compound  space group  functional  remark  result
Ba6AgIn2N  P21/c  r2SCAN meta-GGA  -  unit cell volume (Z = 2) 813.0 Å³
Rh8 V1  I4/mmm, tetragonal  r2SCAN meta-GGA  -  unit cell volume 244.9 Å³; number of atoms in the cell 18
Ga1 Hf1 Zr1  P4/nmm, tetragonal  r2SCAN meta-GGA  -  unit-cell volume 122.5 Å³; number of atoms in the cell 6
tetradymite (Bi2Te2S)  R-3m  rev-vdW-DF2  -  cell volume V (hexagonal axes, Z = 3) 474.7 Å³
MnCr2TeO8  Cmmm  MACE-MPA-0 (machine-learned potential)  not the ground state  volume of the conventional unit cell (Z = 2) 256.7 Å³; volume per atom 10.70 Å³
cobalt titanium trioxide  R-3, rhombohedral  PBE+D3  D3 may have made this false  unit cell volume (hexagonal axes) 304.5 Å³; number of formula units Z 6; volume per atom 10.15 Å³
Hf1 S4 Se2 Sn2  P-3m1, trigonal  DFT-LDA  -  conventional cell volume (Z = 1) 202.4 Å³
Si1 Te4 Tl2  P21/c, monoclinic  r2SCAN+rVV10  -  unit cell volume (28 atoms) 951.2 Å³; volume per atom 33.97 Å³